Calculated properties

KTl₂BrF₂ [No. 11] by r2SCAN+rVV10 → E_above_hull 28 meV per atom, energy of cohesion 3.39 eV/atom, crystallographic density Dx 6.20 g/cc, formation enthalpy with spin-orbit coupling -1.857 eV/atom
Fe2AlO4 [I-4m2] by r2SCAN+U → E_above_hull 63 meV per atom, crystallographic density Dx 4.72 g/cc
FeMo₂Se₄ [No. 2] by r2SCAN → E_above_hull 106 meV per atom, energy of cohesion 4.26 eV/atom, crystallographic density Dx 6.41 g/cc
CuH [P63mc] by r2SCAN → E_above_hull 116 meV per atom, energy of cohesion 3.00 eV/atom, crystallographic density Dx 6.81 g/cc [observed: density = 6.39 g/cm³ (wurtzite)]
Na₂CaRuCl₈ [No. 10] by r2SCAN+rVV10 → E_above_hull 64 meV per atom, energy of cohesion 3.50 eV/atom, crystallographic density Dx 2.62 g/cc
Ba₃IrO₅ [No. 71] by r2SCAN → E_above_hull 21 meV per atom, energy of cohesion 5.32 eV/atom, crystallographic density Dx 7.57 g/cc, formation enthalpy with spin-orbit coupling -2.288 eV/atom
Rb₂SrCd₂O₄ [No. 12] by r2SCAN → E_above_hull 0.0 meV per atom, energy of cohesion 3.51 eV/atom, crystallographic density Dx 5.07 g/cc
Cr2XeF10 [P-1] by r2SCAN+U+rVV10 → E_above_hull 3 meV per atom, crystallographic density Dx 3.75 g/cc, formation enthalpy with spin-orbit coupling -2.163 eV/atom
Cu₂MnO₄ [No. 141] by r2SCAN+U → E_above_hull 244 meV per atom, crystallographic density Dx 5.15 g/cc
RbClF4 [I4/mcm] by r2SCAN → E_above_hull 7 meV per atom, energy of cohesion 2.47 eV/atom, crystallographic density Dx 2.91 g/cc
CsK₂MnH₆ [No. 139] by r2SCAN → E_above_hull 45 meV per atom, energy of cohesion 2.16 eV/atom, crystallographic density Dx 2.85 g/cc
PbCeAg2Br8 [P-1] by r2SCAN+rVV10 → E_above_hull 43 meV per atom, energy of cohesion 3.24 eV/atom, crystallographic density Dx 5.27 g/cc, formation enthalpy with spin-orbit coupling -1.081 eV/atom
Ba₂Mg [No. 139] by r2SCAN → E_above_hull 7 meV per atom, energy of cohesion 1.97 eV/atom, crystallographic density Dx 3.27 g/cc
RuO₂F [No. 52] by r2SCAN → E_above_hull 67 meV per atom, energy of cohesion 4.46 eV/atom, crystallographic density Dx 4.74 g/cc
C₆H₂₀N₂S₆ [No. 13] by r2SCAN+rVV10 → E_above_hull 81 meV per atom, energy of cohesion 3.72 eV/atom, crystallographic density Dx 1.40 g/cc
LiTlBiCl₅ [No. 15] by r2SCAN+rVV10 → E_above_hull 51 meV per atom, energy of cohesion 3.06 eV/atom, crystallographic density Dx 4.28 g/cc, formation enthalpy with spin-orbit coupling -1.347 eV/atom
NaMgNpCl₆ [No. 163] by r2SCAN+rVV10 → E_above_hull 65 meV per atom, energy of cohesion 4.03 eV/atom, crystallographic density Dx 3.53 g/cc, formation enthalpy with spin-orbit coupling -2.252 eV/atom
Li₃Ni₃MnO₈ [No. 2] by r2SCAN+U → E_above_hull 28 meV per atom, crystallographic density Dx 4.68 g/cc